DFT results

YScIr2 (space group No. 225) by DFT-r2SCAN => unit cell volume (Z = 4) 292.5 Å³, volume per atom 18.28 Å³
NiO (space group I4/m) by DFT-r2SCAN => unit cell volume (Z = 8) 166.5 Å³, volume per atom 10.41 Å³
Ho4Rh7Ge6 (space group No. 229) by DFT-r2SCAN => unit cell volume 575.6 Å³, number of formula units Z 2
Zn4(P2S6)3 (space group No. 12) by r²SCAN+rVV10 => unit cell volume 1253 Å³, number of atoms in the cell 56
Ta12Ir3Rh (space group Fm-3) by PET-OMat-S (machine-learned potential) => unit cell volume (64 atoms) 1104 Å³
Sr3SbBO3 (space group No. 194) by DFT-r2SCAN => unit cell volume (Z = 2) 338.2 Å³, volume per atom 21.14 Å³
AgPd2Zn (space group No. 225) by HSEsol => unit cell volume 235.4 Å³, number of atoms in the cell 16, volume per atom 14.71 Å³
NaMnAs (space group P4/nmm) by PET-OMat-S (machine-learned potential) => unit cell volume 111.8 Å³, number of formula units Z 2, volume per atom 18.63 Å³
Zn2HfSiO6 (space group No. 146) by DFT-PBE => unit cell volume (hexagonal axes) 309.4 Å³, number of formula units Z 3, volume per atom 10.31 Å³
monoclinic HfO2 (space group P21/c) by DFT-PBE => unit cell volume (12 atoms) 141.8 Å³
δ′-NbN (space group No. 194) by DFT-PBEsol => unit cell volume 41.75 Å³, number of formula units Z 2
Ba2SrEuPd4Zn4 (space group C2/m) by DFT-PBEsol => unit cell volume 569.2 Å³, number of atoms in the cell 24
Zn4Te3Se (space group No. 38) by DFT-r2SCAN => unit cell volume (16 atoms) 455.4 Å³
Cr3Nb7 (space group C2/m) by DFT-HSE06 => unit cell volume 318.2 Å³, number of atoms in the cell 20
YNi3Al2 (space group No. 65) by BEEF-vdW => unit cell volume (12 atoms) 182.0 Å³
Fe5Co6Ge (space group No. 71) by DFT-r2SCAN => unit cell volume 277.0 Å³, number of formula units Z 2
cubic perovskite BaMoO3 (space group No. 221) by DFT-PBE => unit cell volume (Z = 1) 67.67 Å³, volume per atom 13.53 Å³
ZrCo2Zn (space group No. 225) by OFR2 => unit cell volume 210.9 Å³, number of atoms in the cell 16
ZrTi4N5 (space group No. 166) by DFT (LDA) => unit cell volume (hexagonal axes) 287.6 Å³, number of formula units Z 3
Mg2PI (space group No. 166) by DFT-PBEsol => unit cell volume (hexagonal axes, Z = 3) 277.7 Å³, volume per atom 23.14 Å³
(NH4)2(N2H6)(SO4)2 (space group P-1) by r²SCAN+rVV10 => unit cell volume 220.4 Å³, number of formula units Z 1, volume per atom 7.870 Å³
MnGa2 (space group P4/mmm) by DFT-r2SCAN => unit cell volume (3 atoms) 48.93 Å³
Cr3Si (space group Pm-3n) by r²SCAN+D4 => unit cell volume 90.40 Å³, number of atoms in the cell 8
Sr2Cu2NpS5 (space group No. 12) by DFT-r2SCAN => unit cell volume (Z = 2) 434.0 Å³
Cs2PbSnCl6 (space group No. 123) by PET-OMAD-S (machine-learned potential) => unit cell volume 344.7 Å³, number of atoms in the cell 10, volume per atom 34.47 Å³
NiW8 (space group No. 139) by MACE-MPA-0 (machine-learned potential) => unit cell volume (Z = 2) 280.2 Å³
TaNbAgCl12 (space group P1) by r²SCAN+D3(BJ)-ATM => unit cell volume (15 atoms) 382.3 Å³
ZrRu3C (space group No. 166) by DFT-r2SCAN => unit cell volume (hexagonal axes) 203.0 Å³, number of atoms in the cell 15
Ti4ZnGa3 (space group No. 69) by DFT-r2SCAN => unit cell volume 491.5 Å³, number of atoms in the cell 32
Cs2Nb2TeSSe4 (space group No. 1) by PET-MAD-S 1.6 (machine-learned potential) => unit cell volume 341.2 Å³, number of formula units Z 1
YbFCl (space group No. 129) by DFT-PBEsol (remark: doubtful: two programs disagree under PBEsol) => unit cell volume (6 atoms) 91.71 Å³, volume per atom 15.29 Å³
NiAuF6 (space group R-3) by r²SCAN+U => unit cell volume (hexagonal axes) 300.7 Å³, number of atoms in the cell 24